1. monoclinic Ca1 F8 O2 V2 [C2/m], hole carriers: HSE06+SOC peak thermoelectric power factor per relaxation time at 300 K 17 ×10¹⁰ W/(m K² s), peak thermoelectric power factor per relaxation time at 600 K 24 ×10¹⁰ W/(m K² s), peak thermoelectric power factor per relaxation time at 900 K 24 ×10¹⁰ W/(m K² s)